hexagonal ScZn2 [P63/mmc]
functional: r2SCAN
total e–ph coupling constant: 0.46
relative contribution of the three lowest phonon branches to λ: 12 %
superconducting critical temperature Tc: 0.80 K
superconducting Tc from anisotropic theory: 0.91 K
superconducting transition temperature from the McMillan formula: 0.89 K
Allen–Dynes Tc: 0.91 K

hexagonal YbCdPb [P-62m]
functional: r2SCAN
total e–ph coupling constant: 0.24
relative contribution of the three lowest phonon branches to λ: 35 %
superconducting critical temperature Tc: 0.00 K
superconducting Tc from anisotropic theory: 0.00 K
electronic heat capacity coefficient renormalised by electron-phonon coupling: 3.3 mJ/(K² mol of formula units)
electronic density of states N(EF) for both spin directions: 0.37 per eV per atom

tetragonal HfZr4C5 [I4/mmm]
functional: r2SCAN
total e–ph coupling constant: 0.20
relative contribution of the three lowest phonon branches to λ: 10 %
superconducting critical temperature Tc: 0.00 K
superconducting Tc from anisotropic theory: 0.00 K
electronic heat capacity coefficient renormalised by electron-phonon coupling: 3.6 mJ/(K² mol of formula units)
electronic density of states N(EF) for both spin directions: 0.13 per eV per atom

orthorhombic CaAuIn2 [Cmcm]
functional: r2SCAN
total e–ph coupling constant: 0.28
relative contribution of the three lowest phonon branches to λ: 31 %
superconducting critical temperature Tc: 0.00 K
superconducting Tc from anisotropic theory: 0.00 K
electronic heat capacity coefficient renormalised by electron-phonon coupling: 3.4 mJ/(K² mol of formula units)
electronic density of states N(EF) for both spin directions: 0.28 per eV per atom

hexagonal TbPdTl [P-62m]
functional: r2SCAN
total e–ph coupling constant: 0.71
relative contribution of the three lowest phonon branches to λ: 23 %
superconducting critical temperature Tc in the absence of 4f moments: 2.5 K
superconducting critical temperature Tc in anisotropic theory with 4f magnetism ignored: 3.2 K
McMillan estimate of Tc with the 4f electrons treated as non-magnetic: 2.7 K
Allen–Dynes Tc neglecting 4f magnetic moments: 2.8 K

hexagonal DyPtAs [P63/mmc]
functional: r2SCAN
total e–ph coupling constant: 0.33
relative contribution of the three lowest phonon branches to λ: 32 %
superconducting critical temperature Tc in the absence of 4f moments: 0.00 K
superconducting critical temperature Tc in anisotropic theory with 4f magnetism ignored: 0.00 K
electronic heat capacity coefficient renormalised by electron-phonon coupling: 2.1 mJ/(K² mol of formula units)
electronic density of states N(EF) for both spin directions: 0.22 per eV per atom

eta-AuSn4 [Ccce]
functional: r2SCAN
total e–ph coupling constant: 0.84
relative contribution of the three lowest phonon branches to λ: 24 %
superconducting critical temperature Tc: 3.2 K
superconducting Tc from anisotropic theory: 3.2 K
superconducting transition temperature from the McMillan formula: 3.4 K
Allen–Dynes Tc: 3.6 K
experimental value: AuSn4 (orthorhombic, Aea2): superconducting temperature = 2.38 K

Cu3Si [Imm2]
functional: r2SCAN
total e–ph coupling constant: 0.29
relative contribution of the three lowest phonon branches to λ: 38 %
superconducting critical temperature Tc: 0.00 K
superconducting Tc from anisotropic theory: 0.00 K
electronic heat capacity coefficient renormalised by electron-phonon coupling: 2.9 mJ/(K² mol of formula units)
electronic density of states N(EF) for both spin directions: 0.24 per eV per atom